Calculated properties

formula; symmetry; system; theory; shear modulus [GPa]; Young's modulus [GPa]
VFeBC; Cmcm; -; DFT-r2SCAN; 193; 472
EuBeSi; P6_3/mmc; -; r²SCAN+rVV10; 61.8; 142
Cs3TaSnSb4; P2_1; -; DFT-r2SCAN; 5; 13
Tl3TmU5O18; P-1; -; DFT-r2SCAN; 59; 151
RbNa2I3; P-3m1; -; DFT-PBE; 6.6; 17
Sc3Hf3CoGa2; P-62m; -; DFT-PBE; 44; 114
Ba3Co2Si2F4; I4/mmm; -; DFT-r2SCAN; 31; 81
NiAl2; P-62m; -; DFT-r2SCAN; 58.9; 155
Pb3ZrO8; R-3; -; DFT-r2SCAN; 78; 205
SiPN3; Cc; -; DFT-r2SCAN; 116.6; 277
MnCuGa; P6_3/mmc; -; DFT-r2SCAN; 67; 168
HfRuGe; Pnma; no spin; DFT-r2SCAN; 75; 199